Within PET-OMat-S (machine-learned potential), HfNbN2 (P4/mmm) is found to have a unit cell volume (4 atoms) of 45.37 Å³. CuAu-I ordered InGaAs2 (P-4m2) was studied in r²SCAN, where its unit cell volume equals 102.1 Å³ and its number of formula units Z equals 1. Within MACE-MPA-0 (machine-learned potential), LaLuN2 (P4/mmm) is found to have a unit cell volume of 64.86 Å³ and a number of formula units Z of 1. Cu$_2$FeSSe$_2$ (#156) was studied in PET-OMat-S (machine-learned potential), where its unit cell volume (12 atoms) equals 222.8 Å³. Within PET-MAD-S 1.6 (machine-learned potential), GeSi$_2$O$_6$ (#5) is found to have a unit cell volume (18 atoms) of 234.0 Å³. Ag$_2$In (#194) was studied in MACE-MPA-0 (machine-learned potential), where its unit cell volume equals 118.7 Å³ and its number of atoms in the cell equals 6. Bi2Sb2SeTe5 (Cm) was studied in PET-MAD-S 1.6+D3(BJ) (machine-learned potential), where its unit cell volume (20 atoms) equals 659.5 Å³. Within MACE-MPA-0 (machine-learned potential), In3CdBi (P21/m) (remark: doubtful) is found to have a unit cell volume of 278.8 Å³ and a number of formula units Z of 2. Within r2SCAN+rVV10, PO$_2$Br (#9) is found to have a unit cell volume of 327.7 Å³, a number of formula units Z of 4 and a volume per atom of 20.48 Å³. In$_2$AlPAs$_2$ (#156) was studied in PBEsol, where its unit cell volume equals 305.2 Å³ and its number of atoms in the cell equals 12. Ag$_2$SnFCl$_5$ (#107) was studied in PBEsol, where its unit cell volume equals 543.7 Å³ and its number of atoms in the cell equals 18. Nb$_2$VWAl$_2$ (#12) was studied in MACE-MPA-0 (machine-learned potential), where its unit cell volume equals 195.3 Å³ and its number of formula units Z equals 2. Within r²SCAN, Sr2TeO5 (C2/c) is found to have a unit cell volume (Z = 8) of 961.3 Å³. Cs$_2$CdSn$_3$Se$_8$ (#19) was studied in HSEsol, where its unit cell volume (Z = 4) equals 1893 Å³. Within r2SCAN+rVV10, YSe$_3$ (#5) is found to have a unit cell volume (Z = 4) of 436.6 Å³. CrNbC$_2$ (#166) was studied in rSCAN, where its unit cell volume (hexagonal axes, 12 atoms) equals 122.9 Å³. Within r2SCAN+rVV10, PtTe$_2$ (#63) is found to have a unit cell volume (Z = 4) of 297.1 Å³. Within r²SCAN, Sm$_4$NiZn (#216) is found to have a unit cell volume of 2461 Å³ and a number of formula units Z of 16. Within r²SCAN, Ba2CdGa7 (P-4m2) is found to have a unit cell volume of 230.1 Å³ and a number of atoms in the cell of 10. Within PBEsol, hexagonal WO3 (P6/mmm) is found to have a unit cell volume (12 atoms) of 179.9 Å³ and a volume per atom of 14.99 Å³. Within r2SCAN+SOC, BaSr$_2$In$_3$ (#123) is found to have a unit cell volume of 210.5 Å³ and a number of atoms in the cell of 6. Ti$_8$SiC$_3$ (#166) was studied in PBEsol, where its unit cell volume (hexagonal axes, 36 atoms) equals 519.1 Å³ and its volume per atom equals 14.42 Å³. Within r2SCAN+U, AuHfTiO5 (Cmmm) is found to have a unit cell volume of 409.6 Å³, a number of atoms in the cell of 32 and a volume per atom of 12.80 Å³. Ba$_2$SrAg (#123) was studied in PBEsol, where its unit cell volume (Z = 1) equals 173.1 Å³ and its volume per atom equals 43.28 Å³. SrAg$_2$SiTe$_4$ (#23) was studied in r²SCAN, where its unit cell volume (16 atoms) equals 497.0 Å³. Hf$_2$TaRu (#123) was studied in r2SCAN+SOC, where its unit cell volume (4 atoms) equals 73.53 Å³. Within r²SCAN, Ba$_3$InAs$_3$ (#62) is found to have a unit cell volume (Z = 4) of 953.1 Å³. Mg$_4$SiN$_4$ (#11) was studied in r²SCAN, where its unit cell volume (Z = 2) equals 203.0 Å³. Within LDA, Hf$_3$Si$_5$C$_8$ (#81) is found to have a unit cell volume (16 atoms) of 192.1 Å³. AlN (#216) was studied in PBEsol, where its unit cell volume (8 atoms) equals 83.89 Å³ and its volume per atom equals 10.49 Å³. Within PBEsol, FePb$_2$TaO$_6$ (#225) is found to have a unit cell volume of 507.7 Å³ and a number of formula units Z of 4. Within HSE06, MoCrN (#129) is found to have a unit cell volume of 61.97 Å³ and a number of formula units Z of 2.